| compound | symmetry | case | functional | surface EA [eV] |
|---|---|---|---|---|
| (010)-oriented NaNpO5C surface | Pmn21 | top layer NaO2, then O, from the bulk band edges | HSE | 1.49 |
| (110)-oriented Au3La3Sb4 surface | I-43d | top layer a half-occupied layer of Sb, then LaAu, from the bulk band edges | r2SCAN+rVV10 | 4.10 |
| (100)-oriented laurionite-type barium hydroxide iodide surface | - | top layer H, then Ba, from the bulk band edges | r2SCAN+rVV10 | 0.47 |
| (010)-oriented FeCa2SbO6 surface | P21/c | top layer 2 O, then Ca, from the bulk band edges | r2SCAN+U | 4.18 |
| (100)-oriented UP4S12 surface | I41/a | top layer PS, then S, from the bulk band edges | r2SCAN+rVV10 | 5.20 |
| (001)-oriented CuBS2 surface | P21 | top layer CuS, then B, from the bulk band edges | r²SCAN | 4.13 |
| RbMoTeO6 | P312 | (11-20) surface, 10.7 Å film | TM | 4.49 |
| (110)-oriented Ag3TeSe4 surface | Pmn21 | 11.0 Å slab | HSE | 5.17 |
| (011)-oriented C7H3NO4Pb surface | P21/c | top layer H (out of C2O2H3), then H (out of ONH), C, a half-occupied layer of C, PbO, ON (out of ONH), Pb, C2O2H2 (out of C2O2H3) and OH, from the bulk band edges | r2SCAN+rVV10 | 3.08 |
| (010)-oriented CrBaP2O7 surface | P-1 | top layer 2 O, then Cr, from the bulk band edges | HSE | 1.01 |
| CuSeO4 (copper(II) selenate) | P21/m | (10-1) surface plane, top layer a half-occupied layer of Cu, then O, from the bulk band edges | r²SCAN | 6.26 |
| (101)-oriented AlGaTeO6 surface | P42nm | top layer O, then Al, from the bulk band edges | HSE | 4.70 |
| (110)-oriented In2Ag2SeS3 surface | C2 | top layer Se, then In, from the bulk band edges | HSE | 4.77 |
| (110)-oriented Sn2Pb3SeTe4 surface | I4/mmm | 6.3 Å slab | HISS | 3.37 |
| (110)-oriented BaCa2C2O6F2 surface | Cmcm | top layer a half-occupied layer of Ba, then 2 O, from the bulk band edges | r²SCAN | -0.02 |
| (110)-oriented Al2Sr3P4 surface | C2/c | top layer AlP, then Sr, from the bulk band edges | HSE | 2.10 |